Simulation summary

## Sr2PtAgN [P4/mmm]
DFT-PBEsol results
remark: doubtful
isotropically averaged Drude plasma energy: 4.207 eV
bare c-axis plasma frequency ω$_{p}$,c: 5.453 eV